Simulation summary

According to r²SCAN, Ta2Ni on ZnO(0001) has an interface energy of -1.73 J/m².
According to r²SCAN, the GdSi–Si(100) interface, with Al segregated at the interface has an interface energy of 0.755 J/m².
At the r²SCAN level, Nb3Pt on H-terminated diamond(110) shows an interface energy of 1.50 J/m².
According to r²SCAN, the ErBi–InGaAs$_{2}$(001) interface has an interface energy of -0.50 J/m².
According to r²SCAN, the HfN–AlN(0001) interface has an interface energy of 0.75 J/m².
At the r²SCAN level, MgIn on ZnO(10-10) shows an interface energy of -4.72 J/m².
At the r²SCAN level, ScRu on diamond(110) shows an interface energy of 3.30 J/m².
According to r²SCAN, the Nb$_{3}$Ge–c-BN(110) interface has an interface energy of 3.44 J/m².
According to r²SCAN, the Ir$_{2}$Si–GaN(000$\bar{1}$) interface has an interface energy of 1.40 J/m².
At the r²SCAN level, Ti2Ga3 on InGaAs2(001) shows an interface energy of 0.47 J/m².
At the r²SCAN level, the Zr$_{2}$Si–Si(111) interface, with S segregated at the interface shows an interface energy of 0.37 J/m².
According to r²SCAN, the Ni–SiGe(100) interface has an interface energy of -0.88 J/m².